According to LDA, zinc blende beryllium telluride has a conventional cell volume (8 atoms) of 171.7 Å³ and a volume per atom of 21.46 Å³.

According to PET-MAD-S 1.6 (machine-learned potential), trigonal ordered CaZnS1.5Se0.5 (space group P3m1, trigonal) has a conventional cell volume of 208.2 Å³ and a number of atoms in the cell of 8.

At the PET-OMat-S (machine-learned potential) level, monoclinic tantalum tungsten platinum silicide Ta2WPtSi4 (space group Pm, monoclinic) shows a conventional cell volume of 121.2 Å³ and a number of formula units Z of 1.

At the r²SCAN level, Ca2ZnCdSi2 (space group C2/m) shows a conventional cell volume (24 atoms) of 535.5 Å³.

According to HSE, CaCN2 (space group R-3m) has a conventional cell volume (hexagonal axes, Z = 3) of 175.2 Å³.

At the r²SCAN level, Cu2Hg2Zn (space group I4/mmm) shows a conventional cell volume (Z = 2) of 160.5 Å³.

According to PET-OMat-S (machine-learned potential), hexagonal Ru-Ir compound RuIr (space group P-6m2, hexagonal) has a conventional cell volume (Z = 1) of 28.27 Å³.

According to r²SCAN, wurtzite-stannite copper zinc germanium selenide has a conventional cell volume of 348.6 Å³ and a number of atoms in the cell of 16.